NaOsH2Br8 (C2/m) / r2SCAN+rVV10 / avg. Bader charge (Na): 0.87 e / avg. Bader charge (Os): 1.28 e / avg. Bader charge (H): 0.20 e / avg. Bader charge (Br): -0.32 e
Fe$_{5}$CoPt$_{2}$ (I4/mmm, tetragonal) / r²SCAN / avg. Bader charge (Fe): 0.49 e / avg. Bader charge (Co): 0.03 e / avg. Bader charge (Pt): -1.24 e
CaMgGa$_{6}$ (Pmm2, orthorhombic) / r²SCAN / avg. Bader charge (Ca): 1.33 e / avg. Bader charge (Mg): 1.45 e / avg. Bader charge (Ga): -0.46 e
CaSc4Ir5 (P4/mmm) / r²SCAN / avg. Bader charge (Ca): 1.29 e / avg. Bader charge (Sc): 1.63 e / avg. Bader charge (Ir): -1.56 e
Ni$_{2}$IrPt$_{2}$ (R$\bar{3}$m, rhombohedral) / r²SCAN / avg. Bader charge (Ni): 0.33 e / avg. Bader charge (Ir): -0.28 e / avg. Bader charge (Pt): -0.19 e
ordered Sr$_{0.5}$Ca$_{0.5}$Sn$_{3}$ (P$\bar{6}$m2, hexagonal) / r²SCAN / avg. Bader charge (Sr): 1.33 e / avg. Bader charge (Ca): 1.38 e / avg. Bader charge (Sn): -0.45 e
CrAu$_{6}$Al$_{2}$ (Fmmm, orthorhombic) / r²SCAN / avg. Bader charge (Cr): 1.03 e / avg. Bader charge (Au): -0.82 e / avg. Bader charge (Al): 1.94 e
YIrSi (P4/nmm, tetragonal) / r²SCAN / avg. Bader charge (Y): 1.57 e / avg. Bader charge (Ir): -1.49 e / avg. Bader charge (Si): -0.08 e
BaFe$_{2}$Cl$_{8}$ (C2/c, monoclinic) / r2SCAN+U+rVV10 / avg. Bader charge (Ba): 1.63 e / avg. Bader charge (Fe): 1.62 e / avg. Bader charge (Cl): -0.61 e
Sm(SeO$_{3}$)Cl (Pnma, orthorhombic) / r²SCAN / avg. Bader charge (Sm): 2.28 e / avg. Bader charge (Se): 2.13 e / avg. Bader charge (Cl): -0.77 e / avg. Bader charge (O): -1.21 e
C13H14FNO2S2Si (P-1) / r2SCAN+rVV10 / avg. Bader charge (F): -0.65 e
C$_{7}$H$_{4}$Cl$_{2}$N$_{4}$ (P2$_{1}$/c, monoclinic) / r2SCAN+rVV10 / avg. Bader charge (C): 0.24 e / avg. Bader charge (H): 0.14 e / avg. Bader charge (N): -0.46 e / avg. Bader charge (Cl): -0.20 e
V$_{3}$Cr$_{2}$Pd (P4/mmm, tetragonal) / r²SCAN / avg. Bader charge (V): 0.62 e / avg. Bader charge (Cr): -0.39 e / avg. Bader charge (Pd): -1.09 e
Ni$_{5}$Ga$_{6}$ (Immm, orthorhombic) / r²SCAN / avg. Bader charge (Ni): -0.38 e / avg. Bader charge (Ga): 0.32 e
RbReO$_{2}$F$_{4}$ (P$\bar{4}$2$_{1}$m, tetragonal) / r2SCAN+rVV10 / avg. Bader charge (Rb): 0.94 e / avg. Bader charge (Re): 3.24 e / avg. Bader charge (O): -0.72 e / avg. Bader charge (F): -0.68 e
Ba$_{3}$GaAs$_{3}$ (Cmce, orthorhombic) / r2SCAN+rVV10 / avg. Bader charge (Ba): 1.32 e / avg. Bader charge (Ga): 0.50 e / avg. Bader charge (As): -1.49 e
CsPdCr2O8 (P-3) / r²SCAN / avg. Bader charge (Cs): 0.93 e / avg. Bader charge (Pd): 1.51 e / avg. Bader charge (Cr): 2.18 e / avg. Bader charge (O): -0.85 e
La2NiAg2 (C2/m) / r²SCAN / avg. Bader charge (La): 1.36 e / avg. Bader charge (Ni): -0.81 e / avg. Bader charge (Ag): -0.95 e
CaScS$_{2}$F (P4/nmm, tetragonal) / r²SCAN / avg. Bader charge (Ca): 1.62 e / avg. Bader charge (Sc): 1.86 e / avg. Bader charge (S): -1.32 e / avg. Bader charge (F): -0.84 e
HfCo2B2 (I4/mmm) / r²SCAN / avg. Bader charge (Hf): 1.87 e / avg. Bader charge (Co): -0.26 e / avg. Bader charge (B): -0.67 e
FrZnI$_{3}$ (Cmc2$_{1}$, orthorhombic) / r2SCAN+rVV10 / avg. Bader charge (Fr): 0.84 e / avg. Bader charge (Zn): 0.80 e / avg. Bader charge (I): -0.55 e
LaB$_{6}$ (lanthanum hexaboride) (Pm$\bar{3}$m, cubic) / r²SCAN / avg. Bader charge (La): 1.76 e / avg. Bader charge (B): -0.29 e
TlFe$_{2}$Se$_{2}$ (Cmcm, orthorhombic) / r²SCAN / avg. Bader charge (Tl): 0.59 e / avg. Bader charge (Fe): 0.65 e / avg. Bader charge (Se): -0.94 e
V$_{5}$SiB$_{2}$ (I4/mcm, tetragonal) / r²SCAN / avg. Bader charge (V): 0.89 e / avg. Bader charge (Si): -1.65 e / avg. Bader charge (B): -1.41 e